Calculated properties

r²SCAN gives ErCuSi in P6₃/mmc a colour CIELAB (L*) of 78, a colour CIELAB (a*) of 3, a colour CIELAB (b*) of 24 and a colour CIELAB (C*) of 24. r²SCAN predicts that the (0001) surface of Y₅Ir₃ in P6₃/mcm (terminated by a half layer of Y over Y₃Ir₃) has a tensile surface stress averaged over directions of 1.0 N/m. HSE06+D3 gives palladium dioxide in R3̄m a calculated smallest direct gap of 3.177 eV. vdW-DF2 gives RaSr₂Se₃ in P3̄m1 a lowest optical phonon at the zone centre (negative if imaginary) of 54.47 cm⁻¹. r²SCAN predicts that Sc2Ti2N3 in R-3m has a net moment of 0.00 μB per atom. r²SCAN+rVV10 gives GeVSe4 in P2/m an energy of formation of -0.48 eV per atom. HSE06 predicts that Li₂AcReN₄ in Pmn2₁ has a calculated band gap of 3.51 eV. r²SCAN+rVV10 with HSE06 band edges gives Y₂SiO₅(201̄) with a Nb₂O₅(001) overlayer a valence offset (film less substrate) of -0.44 eV and a conduction offset (film less substrate) of -2.89 eV. r²SCAN shifted to the HSE06 gap+SOC gives Li₂CaCeTe₄ in P2/m a refractive index at long wavelengths of 2.88, an electronic permittivity of 8.29, a refractive index at 589 nm of 3.55, a birefringence at long wavelengths of 0.194, a birefringence at 589 nm of 0.386 and an onset of direct absorption at 1 per μm of 1.45 eV. LDA predicts that CsZnTlCl₄ in I4mm has an energy of formation of -1.64 eV per atom. r²SCAN predicts that Sr₃GeO₅ in P4̄3m has a largest shear thickness coupling k2 of 10.7 %, a largest clamped film e31f of 0.74 C/m² and a largest harvesting figure of 5.8 GPa. r²SCAN gives magnesium dititanate in P2₁ a largest longitudinal e of 0.25 C/m², a largest longitudinal d of 1.1 pC/N, a largest shear d of 3.0 pC/N, a size of hydrostatic d of 0.6 pC/N, a largest longitudinal g of 5.0 mV m/N and a largest thickness coupling k2 of 0.1 %. r²SCAN predicts that NdNi2In in Pmma has a resistivity rise at 300 K of 0.35 % per K, a resistivity at 77 K of 4.6 μΩ cm, a resistivity of 8nm wire along best of three axes at 300 K of 34 μΩ cm, a current weighted mean free path at 300 K of 7.4 nm, a Drude lifetime at 300 K of 14 fs and an electronic thermal conductivity by Wiedemann Franz at 300 K of 30 W/(m K). r²SCAN+rVV10 gives C₁₀H₈O₄N₆ in P1̄ an energy above hull of 372 meV/atom, a cohesive energy of 4.98 eV/atom and a density of 1.62 g/cm³. r²SCAN gives HfTi7 in Fm-3m a net moment of 0.00 μB per atom. r²SCAN with HSE06 band edges predicts that the Li_Sr defect in SrCaSn in Pnma (at the allowed chemical potentials that minimize its formation energy) has a formation energy with Fermi level in mid gap of 0.74 eV. r²SCAN+rVV10 predicts that amorphous Si₀.₅₅Ge₀.₄₅O₂ (remark: a learned potential made the glass; the cells have voids) has an electronic dielectric constant of 2.32 and a static dielectric constant of 4.37. r²SCAN with HSE06's shift gives amorphous Si₀.₆₃Al₀.₂₁Y₀.₁B₀.₀₆OxNy (N/(N+O) = 0.46) (remark: a learned potential made the glass) a calculated Tauc gap of 4.901 eV and a refractive index at 633 nm of 1.787. HSE06 predicts that Sr₃FeScO₆ in R3̄c has a sizes of the largest moments within atomic spheres (Fe) of 4.00 μB and a sizes of the largest moments within atomic spheres (O) of 0.11 μB. r²SCAN+rVV10 with HSE06 band edges gives IrO₂(110)/Cu₂HgSiS₄(110) (remark: this method failed a lab check: a barrier's change between two metals on one substrate) an electron barrier of 0.86 eV and a hole barrier of 0.78 eV. r²SCAN+rVV10 shifted to the HSE06 gap predicts that C11H13CrNO5S in P-1 has an onset of direct absorption at 1 per μm of 3.19 eV, a calculated onset above band gap of 0.02 eV, an onset of direct absorption at 10 per μm of 3.41 eV, a direct absorption at 589 nm of 0.00 per μm and an efficiency of an ideal solar cell 0.5 μm thick by direct absorption of 2.8 %. r²SCAN+rVV10 predicts that the (10-16) surface of CdTiSnSe4Br2 in P3m1 has a surface energy of 0.34 J/m². r²SCAN+rVV10 predicts that LaO in Fddd has a bulk modulus of 59 GPa. r²SCAN+rVV10 predicts that Ca₄Ru in Ibam has a mean Bader charge (Ca) of 0.83 e and a mean Bader charge (Ru) of -3.33 e. HSE06 predicts that Mn3BrCl7 in P3m1 has a calculated gap of one spin of 4.71 eV. HSE06 predicts that Ba2PdRuO6 in I4/m has a calculated least direct gap of 0.50 eV. r²SCAN gives AlVNb2O8 in Cm (spins alternating (010) planes) a net moment of 0.00 μB per atom. r²SCAN+rVV10 gives LaYTe₂ in R3m a resistivity times mean free path along worst axis of 60.4 ×10⁻¹⁶ Ω m². r²SCAN with HSE06 band edges predicts that a vanadium-on-Nb substitution in Ba₂GaNbO₆ in Fm3̄m (remark: further charges may be stable) has a transition level above valence band (0/-1) of 2.91 eV and a transition level below conduction band (0/-1) of 1.90 eV. HSE06 gives a random mixed crystal of (VₓNb₁₋ₓ)₂O₅ (x = 0.625) in C2/c a calculated band gap with spin-orbit coupling of 2.98 eV, a calculated least direct gap of 3.19 eV and a calculated gap bowing of 0.95 eV. HSE06 gives interstitial Nb in MgNb2O6 in Pbcn a transition level above valence band (+5/+4) of 2.66 eV, a transition level below conduction band (+5/+4) of 2.64 eV, a transition level above valence band (+3/+2) of 3.26 eV and a transition level below conduction band (+3/+2) of 2.04 eV. r²SCAN predicts that ScTiRh₄Al₂ in P4/mmm has an absorption of a small sphere in water (400 to 700 nm) of 11 μm²/μm³ and an absorption of a small sphere in water (700 to 1350 nm) of 4.2 μm²/μm³.